r2SCAN meta-GGA run on Ca2Pt4ZnGa3 [P-4m2] finished: spectral width of the indefinite-permittivity range = 0.00 eV, ⟨ε2^inter⟩ (800–2500 nm) = 45
r2SCAN+rVV10 run on Fd-3m MgAl2O4(110) on F-43m BAs(110) finished: work per unit area to separate the interface into two free surfaces = 1.58 J m-2, shortest distance across the interface = 1.43 Å, interface dipole Δ = -1.66 eV
DFT (PBEsol) run on Zr8CoNi5Pd3Pb8(01-15) [R3m] finished: γ_surf = 1.8 J m-2
r2SCAN meta-GGA run on Sr2IrO4 (distrontium iridium tetroxide) [P4/mmm], under biaxial strain of -2% in the (100) plane finished: cell length c = 3.323 Å, theoretical density = 6.420 g/cm^3, mean distance to the closest neighbouring atom = 2.120 Å, minimum first-shell coordination distance d_min of Ir = 1.911 Å, maximum distance from Ir to its first-shell neighbors = 1.911 Å, strain perpendicular to the (100) plane = 0.753 %
r2SCAN meta-GGA run on Sr2VO4Cl [Pbcm] finished: vibrational contribution to the free energy at 50 K = 58 meV/atom, vibrational contribution to the free energy at 100 K = 56 meV/atom, vibrational contribution to the free energy at 200 K = 42 meV/atom, vibrational contribution to the free energy at 298 K = 20 meV/atom, vibrational contribution to the free energy at 600 K = -85 meV/atom, vibrational contribution to the free energy at 1000 K = -279 meV/atom
r2SCAN meta-GGA run on Ba4BiTaO8 [Cmmm] finished: lowest zone-centre optic mode frequency (negative when imaginary) = -94.96 cm⁻¹, ⟨ε∞⟩ = 4.544, isotropically averaged refractive index n(λ → ∞) = 2.132
r2SCAN meta-GGA run on Sc2MgZn2 [P4/mbm] finished: bulk elastic modulus = 71 GPa
PET-OMat-S+D3(BJ) (machine-learned potential) run on cadmium zinc selenide Cd4ZnSe5 [I-4m2] finished: lowest zone-centre optic mode frequency (negative when imaginary) = 33.04 cm⁻¹
r2SCAN+D3(BJ) run on S (elemental sulfur) [P21/c] (remark: doubtful) finished: conduction-band effective mass = 1.50 m0
r2SCAN + SOC run on K2Sn2O3 [I213] finished: Seebeck coefficient at zero doping and 900 K with 1/τ(E) ∝ DOS(E) = 766 μV K⁻¹
r2SCAN meta-GGA run on intermetallic Au3In [I4/mmm] finished: spectral reflectance R(λ) at 450 nm = 67 %, spectral reflectance R(λ) at 550 nm = 74 %, spectral reflectance R(λ) at 633 nm = 78 %, spectral reflectance R(λ) at 650 nm = 79 %
r2SCAN meta-GGA run on MgNb2Rh3 [P4/mmm] finished: lightness (L*) = 82, a* value = 0.00, color parameter b* = 6, C*ab = 6